First-principles data

With r²SCAN+rVV10, we obtain for Cs2VTe2Se (C2/m) a principal EFG component V$_{zz}$ at the V site of 6.43 ×10²¹ V/m², a η$_Q$(V) of 0.58, a V quadrupolar coupling magnitude of 8.08 MHz, a highest-frequency V NQR line of 1.67 MHz, a principal EFG component V$_{zz}$ at the Se site of -2.72 ×10²¹ V/m² and a η$_Q$(Se) of 0.99.

Calculations on Cl$_6$Cs$_2$NpRb (No. 14) with r²SCAN+U yield a principal EFG component V$_{zz}$ at the Cs site of -2.95 ×10²¹ V/m², a η$_Q$(Cs) of 0.26, a Cs quadrupolar coupling magnitude of 0.245 MHz, a highest-frequency Cs NQR line of 0.052 MHz, a principal EFG component V$_{zz}$ at the Rb site of 0.75 ×10²¹ V/m² and a η$_Q$(Rb) of 0.72.

Calculations on AlGa$_2$Ir$_2$NiV$_3$ (No. 38) with DFT (r2SCAN) yield a principal EFG component V$_{zz}$ at the Ni site of -3.94 ×10²¹ V/m², a η$_Q$(Ni) of 0.05, a Ni quadrupolar coupling magnitude of 15.4 MHz, a highest-frequency Ni NQR line of 7.71 MHz, a principal EFG component V$_{zz}$ at the Ga site of 6.02 ×10²¹ V/m² and a η$_Q$(Ga) of 0.36.

With DFT (r2SCAN), we obtain for PRuSb (No. 14) a principal EFG component V$_{zz}$ at the Ru site of 2.40 ×10²¹ V/m², a η$_Q$(Ru) of 0.85, a Ru quadrupolar coupling magnitude of 26.7 MHz, a highest-frequency Ru NQR line of 7.22 MHz, a principal EFG component V$_{zz}$ at the Sb site of 21.9 ×10²¹ V/m² and a η$_Q$(Sb) of 0.81.